Task: estimate the DFT (r2SCAN) result for intermetallic AuCu3 (I4/mmm).
Answer: cell volume 104.6 Å³ and number of formula units Z 2

Q: What does DFT (PBEsol) give for sodium sulfide (Na2S3) (Cmc21)?
A: The unit-cell volume is 410.4 Å³ and the number of formula units Z is 4.

Q: What does Stillinger-Weber (force field) give for CdHgTe2 (Fdd2)?
A: The unit-cell volume is 1083 Å³ and the number of formula units Z is 8.

Q: What does DFT (PBE) give for B1 AlN?
A: The unit cell volume is 67.39 Å³, the number of atoms in the cell is 8 and the volume per atom is 8.424 Å³.

Task: estimate the DFT (r2SCAN) result for intermetallic YPt6Ga4 (P-6m2).
Answer: volume of the conventional unit cell (Z = 1) 190.6 Å³

Q: What does DFT (r2SCAN) give for CaTiO3 (R3c)?
A: The unit-cell volume (hexagonal axes, Z = 6) is 339.9 Å³.

Task: estimate the DFT (LDA) result for Au5CuSn6 (P-31m).
Answer: unit-cell volume (12 atoms) 257.9 Å³ and volume per atom 21.49 Å³

Q: What does PBEsol+D3 give for Cd4ZnSTe4 (R3m)?
A: The volume of the unit cell (hexagonal axes) is 917.5 Å³ and the number of formula units Z is 3.

Task: estimate the DFT (r2SCAN) result for intermetallic Ti2VIn (P4/mmm).
Answer: cell volume 69.52 Å³ and number of atoms in the cell 4

Task: estimate the r2SCAN+U result for lithium strontium chromium fluoride (LiSrCrF6) (P312).
Answer: unit-cell volume 120.1 Å³ and number of atoms in the cell 9

Task: estimate the B3LYP result for titanium bromide (TiBr2) (P-3m1) (remark: it relaxed far from the starting structure).
Answer: conventional cell volume 143.6 Å³ and number of atoms in the cell 3

Q: What does r2SCAN+U give for calcium copper oxide (Ca3Cu2O5) (Immm)?
A: The volume of the unit cell is 242.8 Å³ and the number of atoms in the cell is 20.

Task: estimate the DFT (r2SCAN) result for GdHg2In5 (I4/mmm).
Answer: unit-cell volume 402.4 Å³, number of formula units Z 2 and volume per atom 25.15 Å³

Task: estimate the r2SCAN+U+rVV10 result for chromium molybdenum fluoride (CrMoF7) (C2221).
Answer: unit-cell volume (Z = 4) 429.1 Å³

Task: estimate the DFT (PBE) result for vanadium aluminum germanide (V2Al5Ge5) (Cmcm).
Answer: volume of the conventional unit cell (Z = 4) 803.0 Å³ and volume per atom 16.73 Å³

Q: What does DFT (PBE) give for RbNaH2O2 (Pm)?
A: The unit cell volume is 104.0 Å³ and the number of formula units Z is 1.